β-trisilicon tetranitride, Al dopant on a Si site paired with an Al dopant on a Si site
functional: PBE0
acceptor level (0/-) above E$_{v}$: 0.90 eV
double acceptor level (-/2-) above E$_{v}$: 1.98 eV

C5H9AuBr3N [Pnma]
functional: r²SCAN+rVV10
distance to the convex hull: 183 meV atom⁻¹
E$_{coh}$: 3.94 eV atom⁻¹
ρ: 3.25 g/cm3
formation energy with SOC: -0.124 eV atom⁻¹

gamma-indium(II) selenide [No. 160], (0001) surface, outermost layer Se, subsurface In
functional: r²SCAN+rVV10
γ$_{avg}$: 0.13 J m-2
cleavage energy: 15.7 meV/Å²
half the trace of the mean surface stress tensor (tensile positive): 0.1 N/m

MgGa2GeN4 [Pc]
functional: r2SCAN
enthalpy of formation: -0.68 eV atom⁻¹

Ca$_{2}$LaPt$_{2}$ [No. 11]
functional: r2SCAN
reflectance at a wavelength of 450 nm: 36 %
reflectance at a wavelength of 550 nm: 43 %
reflectance at a wavelength of 633 nm: 52 %
reflectance at a wavelength of 650 nm: 53 %

GaAsSeS$_{3}$ [No. 1]
functional: r²SCAN+rVV10
enthalpy of formation: -0.33 eV atom⁻¹

Ti$_{2}$Ru$_{3}$Sn [No. 164]
functional: PET-OMat-S (machine-learned potential)
lowest q = 0 optical phonon frequency ν$_{opt}$ (minus sign if imaginary): 158.6 cm⁻¹

Fe$_{7}$Al [No. 139], +3.6% (001) biaxial strain, out-of-plane dimension fixed
functional: PBEsol
calculated band gap: 0.00 eV

Fe$_{5}$SiC [No. 36]
functional: r2SCAN
distance between the nearest iron and carbon atoms: 1.98 Å
distance between the nearest iron and silicon atoms: 2.30 Å

Cs$_{2}$Co$_{2}$PtSe$_{4}$ [No. 69]
functional: HSE06
calculated band gap: 1.80 eV

BaTcO$_{4}$ [No. 88]
functional: r2SCAN
mean atoms-in-molecules (AIM) basin volume for Ba: 23.8 Å^3
mean atoms-in-molecules (AIM) basin volume for Tc: 11.6 Å^3
mean atoms-in-molecules (AIM) basin volume for O: 16.3 Å^3

fergusonite YNbO4 [C2/c], at 300 K
functional: r2SCAN
median mean free path (MFP) of heat-conducting phonons: 14 nm
v$_{median}$ of heat-carrying phonons: 3.2 km/s
τ$_{median}$ of heat-conducting phonons: 3.8 ps

Mg$_{5}$OS$_{4}$ [No. 119]
functional: r2SCAN
bulk modulus: 65 GPa

CuSnF$_{6}$ [No. 2], (010) surface, outermost layer F, subsurface 2 F
functional: r2SCAN
surface formation energy: 0.25 J m-2

MgPd$_{4}$Cu$_{3}$ [No. 123], (001) surface, outermost layer 2 Pd, subsurface 2 Cu and, on the other side, outermost layer MgCu, subsurface 2 Pd
functional: r2SCAN
γ$_{avg}$: 1.74 J m-2
half the trace of the mean surface stress tensor (tensile positive): 1.3 N/m

Cu(001) deposited on Ga-ended Ti$_{2}$GaC(0001)
functional: r²SCAN+rVV10
work of interfacial separation per unit area: 3.23 J m-2
W$_{ad}$ (capped at 2γ_metal): 3.23 J m-2
wetting angle: 53.2 degrees
equilibrium interfacial distance d$_{0}$: 1.87 Å

cadmium silicon diphosphide chalcopyrite
functional: r²SCAN+rVV10
ρ: 3.99 g/cm3
decomposition energy (negative if stable): -121 meV atom⁻¹
E$_{coh}$: 3.59 eV atom⁻¹
lab value: density 4 g/cm³ (chalcopyrite)

Ba$_{3}$Ag$_{4}$Ga$_{2}$ [No. 12]
functional: r2SCAN
net magnetization: 0.12 μB per atom

C$_{28}$H$_{24}$CoN$_{6}$O$_{8}$ [No. 2]
functional: r²SCAN+rVV10
distance to the convex hull: 199 meV atom⁻¹
E$_{coh}$: 5.17 eV atom⁻¹
ρ: 1.56 g/cm3

Ag$_{2}$NiTi$_{2}$Se$_{6}$ [No. 162]
functional: r²SCAN shifted to the HSE06 gap
real part of the refractive index at 589 nm with the electric field perpendicular to c: 3.52
refractive index for 589 nm light polarised parallel to the c-axis: 3.57

SrIn$_{3}$ [No. 63]
functional: r2SCAN
average partial charge on strontium by Bader partitioning: 1.33 e
average partial charge on indium by Bader partitioning: -0.44 e

CaCuSb [P63/mmc], holes
functional: HSE06 + SOC
maximum power factor per unit relaxation time (PF/τ) for Seebeck magnitudes ≥ 100 μV/K at 300 K: 1.7 ×10¹⁰ W/(m K² s)

KCeNiS$_{3}$ [No. 63]
functional: r2SCAN
electron effective mass m*: 5.90 mₑ

CaCu5-type LaCu$_{5}$ [No. 191]
functional: r2SCAN
phonon free energy F$_{ph}$(50 K): 25 meV atom⁻¹
phonon free energy F$_{ph}$(100 K): 20 meV atom⁻¹
phonon free energy F$_{ph}$(200 K): -2 meV atom⁻¹
phonon free energy F$_{ph}$(298 K): -36 meV atom⁻¹
phonon free energy F$_{ph}$(600 K): -183 meV atom⁻¹
phonon free energy F$_{ph}$(1000 K): -437 meV atom⁻¹